DFT results

We ran derived from HSE06, and from the study of doping limits (r2SCAN+rVV10, against HSE06's band edges) on CsGaSb4Si2Se12 in I-42d and found that its energy difference between the n-type and p-type doping limits is 0.42 eV. When Ag2MgSiTe4 in No. 121 is calculated with derived from HSE06, and from the study of doping limits (r2SCAN, against HSE06's band edges), the energy difference between the n-type and p-type doping limits is 0.46 eV.